{"formula": "KAs4O6Br", "sg": "P6/mmm", "xc": "r2SCAN+rVV10", "field gradient Vzz (K) [×10²¹ V/m²]": 1.48, "field gradient's asymmetry (K)": 0.00, "quadrupole coupling size (K) [MHz]": 2.16, "highest NQR line (K) [MHz]": 1.08, "field gradient Vzz (As) [×10²¹ V/m²]": -25.2, "field gradient's asymmetry (As)": 0.00}
{"formula": "tetragonal BaMn2Am2O7", "sg": "No. 139", "xc": "r2SCAN+U", "nearest neighbours (Mn–O) [Å]": 1.96, "nearest neighbours (Am–O) [Å]": 2.30, "nearest neighbours (Ba–O) [Å]": 2.76}
{"formula": "trigonal NiGe4", "sg": "No. 152", "case": "(0001) in-plane biaxial strain of +1%", "xc": "r²SCAN", "lattice constant a [Å]": 6.160, "lattice constant c [Å]": 7.700, "density [g/cm³]": 6.874, "mean distance to the nearest neighbour [Å]": 2.488, "shortest distance from Ge to its first shell of neighbours [Å]": 2.464, "longest distance from Ge to its first shell of neighbours [Å]": 3.023}
{"formula": "cubic SrNi3O4", "sg": "No. 223", "xc": "OFR2", "volume [Å³ per atom]": 10.5}
{"formula": "tetragonal CdF2·2H2O", "sg": "No. 119", "xc": "r2SCAN+rVV10", "density [g/cm³]": 3.79, "energy above competing phases [meV/atom]": 26, "cohesive energy [eV/atom]": 3.54}
{"formula": "Ni31Si12", "sg": "P321", "xc": "PBE+D3", "isotropic shear modulus [GPa]": 76.4, "isotropic Young's modulus [GPa]": 205, "isotropic Poisson's ratio": 0.344, "elastic constant C11 [GPa]": 335, "elastic constant C12 [GPa]": 177, "elastic constant C13 [GPa]": 154, "measured": "Ni31Si12 (P321): Young's modulus = 177 GPa (average for polycrystalline thin film)"}
{"formula": "monoclinic NaUI6", "sg": "No. 5", "xc": "r2SCAN+U", "elastic constant (C44) [GPa]": 4.4, "elastic constant (C55) [GPa]": 3.8, "elastic constant (C66) [GPa]": 3.1, "elastic constant (C15) [GPa]": 0.7, "elastic constant (C25) [GPa]": 0.7, "elastic constant (C35) [GPa]": -0.5}
{"formula": "monoclinic TlZnSnBr5", "sg": "No. 15", "xc": "r2SCAN+rVV10", "nearest neighbours (Zn–Br) [Å]": 2.41, "nearest neighbours (Sn–Br) [Å]": 2.85, "nearest neighbours (Tl–Br) [Å]": 3.19}